DFT results

r2SCAN+rVV10 predicts that amorphous C<sub>47</sub>Si<sub>46</sub>H<sub>7</sub> (2.672 g/cm3) (remark: a learned potential made the glass) has a phonon entropy at room temperature of 1.21 k_B per atom and an energy of zero-point motion of 111 meV/atom.
r2SCAN predicts that amorphous Fe81B14Si5 (remark: a learned potential made the glass) has a phonon entropy at room temperature of 3.10 k_B per atom and an energy of zero-point motion of 46.3 meV/atom.
r2SCAN gives amorphous Co60Si20Zr12Mo8 (remark: a learned potential made the glass) a phonon entropy at room temperature of 3.48 k_B per atom and an energy of zero-point motion of 39.2 meV/atom.
r2SCAN predicts that amorphous Cu<sub>75</sub>Y<sub>25</sub> (remark: a learned potential made the glass) has a phonon entropy at room temperature of 4.58 k_B per atom and an energy of zero-point motion of 25.9 meV/atom.
r2SCAN+rVV10 gives amorphous Ge<sub>28</sub>Sn<sub>6</sub>Te<sub>45</sub>Se<sub>21</sub> (remark: a learned potential made the glass) a phonon entropy at room temperature of 5.48 k_B per atom and an energy of zero-point motion of 21.9 meV/atom.
r2SCAN+rVV10 gives amorphous 70.1SiO<sub>2</sub>-29.9B<sub>2</sub>O<sub>3</sub> (mol%) (remark: a learned potential made the glass) a phonon entropy at room temperature of 1.66 k_B per atom and an energy of zero-point motion of 116 meV/atom.
r2SCAN+rVV10 predicts that amorphous 76.3ZnO-20.6WO<sub>3</sub>-3.1In<sub>2</sub>O<sub>3</sub> (mol%) (remark: a learned potential made the glass) has a phonon entropy at room temperature of 2.85 k_B per atom and an energy of zero-point motion of 63.1 meV/atom.
r2SCAN+rVV10 gives amorphous 18.3Ta<sub>2</sub>O<sub>5</sub>-36.7TiO<sub>2</sub>-20.1SiO<sub>2</sub>-24.9TeO<sub>2</sub> (mol%) (remark: a learned potential made the glass) a phonon entropy at room temperature of 2.30 k_B per atom and an energy of zero-point motion of 76.2 meV/atom.
r2SCAN+rVV10 gives amorphous 59.2SiO<sub>2</sub>–40.8CaO (mol%) (remark: a learned potential made the glass) a phonon entropy at room temperature of 2.03 k_B per atom and an energy of zero-point motion of 88.8 meV/atom.
r2SCAN+rVV10 gives amorphous 58.8SnO<sub>2</sub>-17.6In<sub>2</sub>O<sub>3</sub>-23.5GeO<sub>2</sub> (mol%) (remark: a learned potential made the glass) a phonon entropy at room temperature of 2.41 k_B per atom and an energy of zero-point motion of 68.9 meV/atom.
r2SCAN+rVV10 predicts that amorphous Hf93Al7 oxynitride with 31% N (remark: a learned potential made the glass) has a phonon entropy at room temperature of 2.43 k_B per atom and an energy of zero-point motion of 69.0 meV/atom.
r2SCAN+rVV10 predicts that amorphous 50ZrO<sub>2</sub>-33TiO<sub>2</sub>-17WO<sub>3</sub> (mol%) (remark: a learned potential made the glass) has a phonon entropy at room temperature of 2.24 k_B per atom and an energy of zero-point motion of 72.0 meV/atom.